Calculated properties

Compound & Symmetry & Method & Result \\
\hline
SrIr$_{2}$Sb$_{2}$ & P4/nmm & r2SCAN & theoretical density 10.7 g/cm3 \\
Ba$_{6}$Sc$_{2}$Ga$_{4}$O$_{15}$ & P2/c & r2SCAN & electron DOS mass m$_{de}$ 0.58 mₑ; N$_{c}$ at room temperature 1.1e+19 cm⁻³; energy distance from the lowest conduction band to the next 0.06 eV; hole effective mass 6.0 mₑ; m*$_{DOS}$,h 5.2 mₑ; effective DOS N$_{v}$ (T = 300 K) 3e+20 cm⁻³ \\